Computed values

compound  space group  method  states at the Fermi level per eV per atom of its element (Ni 3d)  states at the Fermi level per eV per atom of its element (Pt 5d)  states at the Fermi level per eV per atom of its element (Zn 3d)
Zn<sub>3</sub>PtNi<sub>4</sub>  Pmma, no. 51  r²SCAN  0.95  0.80  0.011